Computed values

r²SCAN predicts that GeSi (space group P-6m2) (at 600 K) has a median mean free path (MFP) of heat-conducting phonons of 310 nm, a median v_g of heat-carrying phonons of 3.4 km/s and a median lifetime of heat-carrying phonons of 83 ps. r²SCAN gives Rb2W3O9(TeO3) (space group P31c) (T/K = 300) a median mean free path (MFP) of heat-conducting phonons of 5.4 nm, a median v_g of heat-carrying phonons of 1.8 km/s and a median lifetime of heat-carrying phonons of 3.3 ps. r²SCAN predicts that MgO (space group P6_3/mmc) (T/K = 600) has a median mean free path (MFP) of heat-conducting phonons of 5.5 nm, a median v_g of heat-carrying phonons of 4.7 km/s and a median lifetime of heat-carrying phonons of 1.1 ps. r²SCAN+rVV10 gives KCdAs (space group P4/nmm) (T/K = 300) a median mean free path (MFP) of heat-conducting phonons of 21 nm, a median v_g of heat-carrying phonons of 1.7 km/s and a median lifetime of heat-carrying phonons of 10 ps. r²SCAN+rVV10 gives GeS2 (space group Ibam) (T/K = 600) a median mean free path (MFP) of heat-conducting phonons of 9.6 nm, a median v_g of heat-carrying phonons of 5.2 km/s and a median lifetime of heat-carrying phonons of 2.1 ps. r²SCAN predicts that NbNi3 (space group Pmmn) (at 600 K) has a median mean free path (MFP) of heat-conducting phonons of 6.4 nm, a median v_g of heat-carrying phonons of 2.5 km/s and a median lifetime of heat-carrying phonons of 3.2 ps. r²SCAN gives 6H-SiC (T/K = 300) a median mean free path (MFP) of heat-conducting phonons of 640 nm, a median v_g of heat-carrying phonons of 7.1 km/s and a median lifetime of heat-carrying phonons of 87 ps. r²SCAN+rVV10 gives Ag3NbS4 (space group P-43m) (T/K = 300) a median mean free path (MFP) of heat-conducting phonons of 72 nm, a median v_g of heat-carrying phonons of 1.5 km/s and a median lifetime of heat-carrying phonons of 37 ps. r²SCAN gives Li4P2O7 (space group P-1) (at 300 K) a median mean free path (MFP) of heat-conducting phonons of 57 nm, a median v_g of heat-carrying phonons of 3.5 km/s and a median lifetime of heat-carrying phonons of 15 ps. r²SCAN+rVV10 gives ReO3F (space group P2/c) (T/K = 300) a median mean free path (MFP) of heat-conducting phonons of 11 nm, a median v_g of heat-carrying phonons of 1.7 km/s and a median lifetime of heat-carrying phonons of 8.1 ps. r²SCAN gives Li2EuSiO4 (space group P3_121) (T/K = 600) a median mean free path (MFP) of heat-conducting phonons of 17 nm, a median v_g of heat-carrying phonons of 3.0 km/s and a median lifetime of heat-carrying phonons of 5.5 ps. r²SCAN+U predicts that MgFe2O4 (space group Cmcm) (at 300 K) has a median mean free path (MFP) of heat-conducting phonons of 15 nm, a median v_g of heat-carrying phonons of 4.3 km/s and a median lifetime of heat-carrying phonons of 2.8 ps. r²SCAN predicts that scheelite-type HoVO4 (T/K = 600) has a median mean free path (MFP) of heat-conducting phonons of 15 nm, a median v_g of heat-carrying phonons of 2.9 km/s and a median lifetime of heat-carrying phonons of 4.2 ps. r²SCAN gives Sr6CaZr(BO3)6 (space group R-3) (T/K = 300) a median mean free path (MFP) of heat-conducting phonons of 8.7 nm, a median v_g of heat-carrying phonons of 2.7 km/s and a median lifetime of heat-carrying phonons of 3.5 ps. r²SCAN gives calcite-type YbBO3 (T/K = 600) a median mean free path (MFP) of heat-conducting phonons of 11 nm, a median v_g of heat-carrying phonons of 2.6 km/s and a median lifetime of heat-carrying phonons of 3.3 ps.